When hexagonal Sn3ZnSr2 in P6_3/mmc is calculated with DFT (r2SCAN), the bulk modulus is 41 GPa.

In experiments on MgO2H2 (P-3m1), the bulk modulus is 40 GPa (brucite, 298 K). We ran AM05 on brucite (MgO2H2) and found that its bulk modulus is 45 GPa.

We ran r2SCAN+rVV10 on monoclinic Zr3FeI3 in P2_1/m and found that its bulk modulus is 25 GPa.

When orthorhombic LiRb3Br4 in Pmmn is calculated with r2SCAN+rVV10, the bulk modulus is 17 GPa.

When tetragonal Fe7Si in I4/mmm is calculated with DFT (r2SCAN), the bulk modulus is 173 GPa.

When CaCuW2O8 in P-1 is calculated with DFT (r2SCAN), the bulk modulus is 83 GPa.

We ran DFT (r2SCAN) on orthorhombic MnRbFrF5 in Pmmm and found that its bulk modulus is 24 GPa.

When monoclinic AuAsTe2 in P2 is calculated with r2SCAN+rVV10, the bulk modulus is 28 GPa.

When MgAl2Ge2 in P-3m1 is calculated with r2SCAN+rVV10, the bulk modulus is 69 GPa.

When CaTa4Se8 in R-3m is calculated with DFT (r2SCAN), the bulk modulus is 44 GPa.

We ran r2SCAN+rVV10 on Cu11CoIn4S16 in P-4m2 and found that its bulk modulus is 83 GPa.

When Ga4AsP3 in P-43m is calculated with DFT (r2SCAN), the bulk modulus is 84 GPa.

When rhombohedral Fe9Zr2Y in R-3m is calculated with DFT (r2SCAN), the bulk modulus is 139 GPa.

We ran DFT (r2SCAN) on orthorhombic Hf4O in Cmce and found that its bulk modulus is 146 GPa.

When orthorhombic GaY4S2 in Cmcm is calculated with DFT (r2SCAN), the bulk modulus is 78 GPa.

We ran DFT (PBEsol) on orthorhombic ZrSi2C3 in Pmm2 and found that its bulk modulus is 184 GPa.

In experiments on MoSrO4 (I41/a), the bulk modulus is 72.6 GPa (adiabatic, Hill average from single-crystal elastic constants, ultrasonic pulse). We ran DFT (r2SCAN) on orthorhombic MoSrO4 in Cmcm and found that its bulk modulus is 48 GPa.

When rhombohedral Y8AsTe3S3 in R-3m is calculated with r2SCAN+rVV10, the bulk modulus is 73 GPa.

We ran DFT (r2SCAN) on orthorhombic Zn4NiCo in Cmmm and found that its bulk modulus is 92 GPa.

When cubic AuTa5S in F-43m is calculated with DFT (r2SCAN), the bulk modulus is 199 GPa.

We ran DFT (r2SCAN) on monoclinic GaBiSr3O6 in P2_1/c and found that its bulk modulus is 83 GPa.

When tetragonal Ga2Pt9Ta in P4/mmm is calculated with DFT (r2SCAN), the bulk modulus is 245 GPa.

We ran DFT (r2SCAN) on La3Mg5 in Cmmm and found that its bulk modulus is 34 GPa.

We ran DFT (r2SCAN) on Ti2NbRu3 in P4/mmm and found that its bulk modulus is 238 GPa.